Simulation summary

Task: estimate the optPBE-vdW result for NbAg₂CuS₃Te in No. 9 (remark: doubtful: it includes the strain energy of another functional's geometry).
Answer: energy per atom referenced to the Cm-ordered phase with 67% unlike pairs 10.22 meV/atom